Simulation summary

[r²SCAN] SrNi2Ir (R3m): mean-field transition temperature TMF = 184 K, Curie–Weiss θ = 179 K, bandwidth of spin-wave excitations = 344 meV
[r²SCAN+rVV10] CrS6F2 (No. 12): mean-field transition temperature TMF = 30 K, Curie–Weiss θ = -30 K, bandwidth of spin-wave excitations = 3.9 meV, highest magnon speed = 2.1 km s⁻¹
[r²SCAN+U+rVV10] Mg2VCl6 (No. 12): mean-field transition temperature TMF = 62 K, Curie–Weiss θ = -64 K, bandwidth of spin-wave excitations = 10 meV, highest magnon speed = 5.7 km s⁻¹
[r²SCAN] Zn4MnS5 (No. 8): mean-field transition temperature TMF = 234 K, Curie–Weiss θ = -237 K
[r²SCAN] Rb6PaO6 (No. 148): mean-field transition temperature TMF = 108 K, Curie–Weiss θ = 108 K, bandwidth of spin-wave excitations = 581 meV
[r²SCAN+U+rVV10] HgMnBr3 (No. 12): mean-field transition temperature TMF = 59 K, Curie–Weiss θ = -52 K, bandwidth of spin-wave excitations = 6.6 meV, highest magnon speed = 4.7 km s⁻¹
[r²SCAN] Y2Co2B2CN (No. 99): mean-field transition temperature TMF = 283 K, Curie–Weiss θ = 211 K, bandwidth of spin-wave excitations = 496 meV
[r²SCAN] Fe2VSe3 (P21/m): mean-field transition temperature TMF = 2040 K, bandwidth of spin-wave excitations = 683 meV
[r²SCAN] ScNi4Au (No. 216): mean-field transition temperature TMF = 190 K, Curie–Weiss θ = 190 K, bandwidth of spin-wave excitations = 511 meV
[r²SCAN] Ti3PdPt2 (No. 65): mean-field transition temperature TMF = 362 K, bandwidth of spin-wave excitations = 646 meV
[r²SCAN] YSc2Sb (No. 63): mean-field transition temperature TMF = 285 K, Curie–Weiss θ = 115 K
[r²SCAN] TiCoIr2 (No. 123): mean-field transition temperature TMF = 590 K, Curie–Weiss θ = -307 K, bandwidth of spin-wave excitations = 351 meV, highest magnon speed = 97 km s⁻¹
[r²SCAN] La2CoNiC (P4/mmm) (remark: The state that began with all its spins parallel has lost its moments, and lies 55 meV per spin above this order in r2SCAN, which is far less than parallel spins do in the model. So its spins don't follow the model, and none of these values can be relied on): mean-field transition temperature TMF = 601 K, Curie–Weiss θ = -364 K, bandwidth of spin-wave excitations = 685 meV, highest magnon speed = 300 km s⁻¹